According to DFT (PBEsol), CuSiAsS in No. 160 has a min. optical phonon freq. at Γ (imag. as negative) of 70.46 cm-1, a directionally averaged linear coefficient of thermal expansion (CTE) at room temperature of 7.103 ppm/°C, a linear thermal expansion coefficient perpendicular to the c axis at room temperature of 6.111 ppm/°C, a c-axis coefficient of thermal expansion (CTE) at room temperature of 9.086 ppm/°C, a mode-averaged Grüneisen parameter at room temperature of 0.949 and an isobaric heat capacity at room temperature of 88.32 J/(mol K).
According to r2SCAN meta-GGA, ordered CdSe₀.₅Te₀.₅ in No. 122 has a min. optical phonon freq. at Γ (imag. as negative) of 38.34 cm-1, a directionally averaged linear coefficient of thermal expansion (CTE) at room temperature of 4.675 ppm/°C, a mode-averaged Grüneisen parameter at room temperature of 0.510, an isobaric heat capacity at room temperature of 48.58 J/(mol K) and a 298.15 K entropy of 91.02 J/(mol K).
According to DFT (PBEsol), LiKS in No. 129 has a min. optical phonon freq. at Γ (imag. as negative) of 110.8 cm-1, a directionally averaged linear coefficient of thermal expansion (CTE) at room temperature of 26.80 ppm/°C, a linear thermal expansion coefficient perpendicular to the c axis at room temperature of 28.13 ppm/°C, a c-axis coefficient of thermal expansion (CTE) at room temperature of 24.13 ppm/°C, a mode-averaged Grüneisen parameter at room temperature of 1.372 and an isobaric heat capacity at room temperature of 69.93 J/(mol K).
According to r2SCAN meta-GGA, Pt₃Ir in No. 47 has a min. optical phonon freq. at Γ (imag. as negative) of 78.36 cm-1, a directionally averaged linear coefficient of thermal expansion (CTE) at room temperature of 8.400 ppm/°C, a mode-averaged Grüneisen parameter at room temperature of 2.701, an isobaric heat capacity at room temperature of 102.72 J/(mol K) and a 298.15 K entropy of 161.60 J/(mol K).
According to PET-OMAD-S (machine-learned potential), Pb2SSe in R-3m has a min. optical phonon freq. at Γ (imag. as negative) of 51.03 cm-1, a directionally averaged linear coefficient of thermal expansion (CTE) at room temperature of 22.28 ppm/°C, a linear thermal expansion coefficient perpendicular to the c axis at room temperature of 18.88 ppm/°C, a c-axis coefficient of thermal expansion (CTE) at room temperature of 29.09 ppm/°C, a mode-averaged Grüneisen parameter at room temperature of 2.245 and an isobaric heat capacity at room temperature of 102.20 J/(mol K).
At the r2SCAN meta-GGA level, SbNO in No. 24 shows a min. optical phonon freq. at Γ (imag. as negative) of 143.8 cm-1, an isobaric heat capacity at room temperature of 55.53 J/(mol K) and a 298.15 K entropy of 69.36 J/(mol K).
At the DFT (PBEsol) level, B₃P₂Bi in No. 156 shows a min. optical phonon freq. at Γ (imag. as negative) of 49.79 cm-1, a directionally averaged linear coefficient of thermal expansion (CTE) at room temperature of 3.466 ppm/°C, a mode-averaged Grüneisen parameter at room temperature of 0.664, an isobaric heat capacity at room temperature of 103.20 J/(mol K) and a 298.15 K entropy of 103.92 J/(mol K).
As measured, Au (Fm-3m) has a Grüneisen parameter of 3.03 (293 K, from expansion) and a standard entropy of 48 J/(mol K) (300 K, calorimetry). As measured, Au (fcc, Fm-3m) has a heat capacity of 25.5 J/(mol K) (273 to 373 K). As measured, Au (phase not stated) has a linear thermal expansion coefficient of 14.2 10⁻⁶/K (273.15 to 373.15 K, mean from 0 °C). At the r2SCAN meta-GGA level, 2H-Au shows a min. optical phonon freq. at Γ (imag. as negative) of 34.27 cm-1, a directionally averaged linear coefficient of thermal expansion (CTE) at room temperature of 18.00 ppm/°C, a mode-averaged Grüneisen parameter at room temperature of 3.523, an isobaric heat capacity at room temperature of 26.20 J/(mol K) and a 298.15 K entropy of 50.60 J/(mol K).
At the PET-OMAD-S (machine-learned potential) level, Ca₃STe₂ in No. 164 shows a min. optical phonon freq. at Γ (imag. as negative) of 76.99 cm-1, a directionally averaged linear coefficient of thermal expansion (CTE) at room temperature of 15.63 ppm/°C, a linear thermal expansion coefficient perpendicular to the c axis at room temperature of 16.67 ppm/°C, a c-axis coefficient of thermal expansion (CTE) at room temperature of 13.57 ppm/°C, a mode-averaged Grüneisen parameter at room temperature of 1.473 and an isobaric heat capacity at room temperature of 146.04 J/(mol K).
According to r2SCAN meta-GGA, PtMo in No. 123 has a min. optical phonon freq. at Γ (imag. as negative) of 129.5 cm-1, a directionally averaged linear coefficient of thermal expansion (CTE) at room temperature of 10.08 ppm/°C, a linear thermal expansion coefficient perpendicular to the c axis at room temperature of 13.04 ppm/°C, a c-axis coefficient of thermal expansion (CTE) at room temperature of 4.172 ppm/°C, a mode-averaged Grüneisen parameter at room temperature of 3.343 and an isobaric heat capacity at room temperature of 50.40 J/(mol K).
At the r2SCAN meta-GGA level, ordered Ge₀.₂₅Si₀.₇₅O₂ in No. 47 shows a min. optical phonon freq. at Γ (imag. as negative) of 202.6 cm-1, a directionally averaged linear coefficient of thermal expansion (CTE) at room temperature of 4.186 ppm/°C, a mode-averaged Grüneisen parameter at room temperature of 1.233, an isobaric heat capacity at room temperature of 43.86 J/(mol K) and a 298.15 K entropy of 28.026 J/(mol K).
When CdF2 (Fm-3m) is measured, the linear thermal expansion coefficient is 22 10⁻⁶/K (fluorite, single crystal, 295 K), the Grüneisen parameter is 2.45, the heat capacity is 66.9 J/(mol K) (298.15 K) and the standard entropy is 77.4 J/(mol K) (single crystal, 298 K). At the DFT-LDA level, fluorite CdF₂ in No. 225 shows a min. optical phonon freq. at Γ (imag. as negative) of 245.4 cm-1, a directionally averaged linear coefficient of thermal expansion (CTE) at room temperature of 14.87 ppm/°C, a mode-averaged Grüneisen parameter at room temperature of 1.956, an isobaric heat capacity at room temperature of 68.04 J/(mol K) and a 298.15 K entropy of 78.81 J/(mol K).
According to PET-OMAD-S (machine-learned potential), HfSeH₂ in No. 160 has a min. optical phonon freq. at Γ (imag. as negative) of 184.4 cm-1, a directionally averaged linear coefficient of thermal expansion (CTE) at room temperature of 3.607 ppm/°C, a linear thermal expansion coefficient perpendicular to the c axis at room temperature of 3.716 ppm/°C, a c-axis coefficient of thermal expansion (CTE) at room temperature of 3.389 ppm/°C, a mode-averaged Grüneisen parameter at room temperature of 0.652 and an isobaric heat capacity at room temperature of 56.72 J/(mol K).
At the DFT (PBEsol) level, Zn₃V in No. 221 shows a min. optical phonon freq. at Γ (imag. as negative) of 160.9 cm-1, a directionally averaged linear coefficient of thermal expansion (CTE) at room temperature of 12.44 ppm/°C, a mode-averaged Grüneisen parameter at room temperature of 1.708, an isobaric heat capacity at room temperature of 96.44 J/(mol K) and a 298.15 K entropy of 122.88 J/(mol K).
At the r2SCAN meta-GGA level, AuSrO₂ in No. 123 shows a min. optical phonon freq. at Γ (imag. as negative) of 68.99 cm-1, a directionally averaged linear coefficient of thermal expansion (CTE) at room temperature of 17.29 ppm/°C, a linear thermal expansion coefficient perpendicular to the c axis at room temperature of 8.612 ppm/°C, a c-axis coefficient of thermal expansion (CTE) at room temperature of 34.63 ppm/°C, a mode-averaged Grüneisen parameter at room temperature of 2.027 and an isobaric heat capacity at room temperature of 94.20 J/(mol K).
According to PET-OMAD-S (machine-learned potential), AlZr₂Mg in No. 123 has a min. optical phonon freq. at Γ (imag. as negative) of 114.8 cm-1, a directionally averaged linear coefficient of thermal expansion (CTE) at room temperature of 3.346 ppm/°C, a mode-averaged Grüneisen parameter at room temperature of 0.428, an isobaric heat capacity at room temperature of 92.52 J/(mol K) and a 298.15 K entropy of 121.08 J/(mol K).